Simulation summary

Fe5SiO8 [R3m, rhombohedral] by r²SCAN+U -> unit cell volume (hexagonal axes) 436.0 Å³, number of formula units Z 3
TiScLa2O6 [P4/mmm, tetragonal] by DFT (LDA) -> volume of the unit cell (10 atoms) 121.6 Å³
Bi3AlO [Pm-3m] by DFT (PBEsol) -> unit cell volume (5 atoms) 117.5 Å³
ordered PbS0.25Te0.75 [R3m, rhombohedral] by MACE-MPA-0 (machine-learned potential) -> cell volume (hexagonal axes, 24 atoms) 840.1 Å³, volume per atom 35.00 Å³